Simulation summary

O7 P2 Si1 [No. 176] was studied in r²SCAN+rVV10, where its net moment equals 0.0 μB/atom.

Within r2SCAN meta-GGA, Cu2CrSiSe4 [Pmn21] (+1.2% biaxial strain in the (100) plane) is found to have a net moment of 0.5 μB/atom.